With r2SCAN+rVV10, we obtain for tetragonal AgBeCl₄ (I4̄, no. 82) an E above hull of 60 meV atom⁻¹, an atomisation energy per atom of 3.13 eV/atom and a theoretical density of 3.10 g cm⁻³.
Calculations on 2H-MoSeS with r2SCAN with spin–orbit coupling (remark: The undoped crystal's own electrons and holes change the coefficient by 10 μV/K or more up to 10¹⁸ per cm³ at 900 K, and the second set's often at heavier doping and lower temperature too. Those values hang on the gap, and on giving electrons and holes the same relaxation time. r2SCAN usually makes a gap too narrow. HSE06 gives these bands a gap of 1.35 eV) yield an intrinsic carrier concentration at 600 K of 1.4e+16 cm^-3 and an intrinsic carrier concentration at 900 K of 5.8e+17 cm^-3.
Calculations on trigonal K₃ScOs₂O₉ (P3̄m1, no. 164) with r2SCAN meta-GGA yield a density of states at the Fermi level of 0.26 per eV per atom.
With HISS, we obtain for monoclinic CaV₂O₆ (C2/m, no. 12) (on the r2SCAN structure) a calculated VBM–CBM gap of 5.27 eV.
With SevenNet-0 (machine-learned potential), we obtain for tetragonal SrScPt₂Zn (I4̄m2, no. 119) a lowest q = 0 optical phonon frequency ν_opt (minus sign if imaginary) of 65.19 cm⁻¹.
Calculations on copper aluminum disulfide (110) on top of silicon(110), lattice match 2 with r2SCAN+rVV10 (remark: not checked against measurements) yield a ΔEv (CuAlS₂ relative to Si) of -0.74 eV and a ΔEc (CuAlS₂ relative to Si) of 0.76 eV.
With r2SCAN+rVV10, we obtain for orthorhombic Rb₂PtP₂ (Cmcm, no. 63) a 4p-projected electron count per Rb site in the occupied bands of 6.0, a normalized first moment of the occupied Rb 4p projected density of states about the VBM of -12.56 eV, a 5d-projected electron count per Pt site in the occupied bands of 9.0, a normalized first moment of the occupied Pt 5d projected density of states about the VBM of -3.14 eV, a 3p-projected electron count per P site in the occupied bands of 3.9 and a normalized first moment of the occupied P 3p projected density of states about the VBM of -3.41 eV.
With r2SCAN+rVV10, we obtain for praseodymium oxychloride (001) on top of tetragonal lead titanate (100) a W_sep of 0.633 J/m², a minimum atom–atom distance between film and substrate of 2.65 Å and an interfacial dipole shift of -0.742 eV.
With r2SCAN meta-GGA, we obtain for orthorhombic BaMgAl₃ (F222, no. 22) a N(E) within ~0.4 eV of EF of 0.347 states/eV per atom and a maximum zone-centre phonon frequency ω_max of the modelled cell of 318.1 cm⁻¹.
Calculations on cubic RuRhGa₂ (Fm3̄m, no. 225) (spin-orbit: if heavy) with anisotropic Eliashberg theory in r2SCAN yield an anisotropic Migdal–Eliashberg critical temperature Tc (r²SCAN, SOC-corrected where applicable) of 0.0 K.
With r2SCAN+rVV10 with HSE06 band edges, we obtain for a Sb-for-Se substitution in monoclinic InSe (C2/m, no. 12) (remark: further charges may be stable) an emission bandwidth at 300 K for electron capture by a center of charge 0 of 0.30 eV.
Calculations on monoclinic Sc₆BiSb₂Te₃ (C2/m, no. 12) with r2SCAN+rVV10 yield an imaginary part of the interband dielectric function at 3 eV of 10 and an imaginary part of the interband dielectric function at 5 eV of 7.8.
In experiments on EuF2 (Fm-3m), the zone-centre LO phonon is 347 cm⁻¹ (fluorite, 298 K). Calculations on fluorite EuF₂ with revPBE+D3 (remark: the same as its TO mode, since it is a metal in this method) yield a LO phonon frequency at Γ of 162 cm⁻¹.
Calculations on rhombohedral CsSbO₃ (R3̄, no. 148) with r2SCAN+rVV10 yield a calculated minimum direct energy gap of 3.56 eV and a calculated band gap in the presence of spin-orbit coupling of 3.34 eV.
With r2SCAN+rVV10, we obtain for BaMg₂Bi₂(0001) on top of tungsten diselenide (0001) a W_sep of 0.364 J/m² and a minimum atom–atom distance between film and substrate of 3.00 Å.
With r2SCAN meta-GGA, we obtain for a (100)-oriented surface of tetragonal perovskite SrSnO₃ (outermost layer O, subsurface SrSnO) a surface energy per unit area of 1.35 J/m².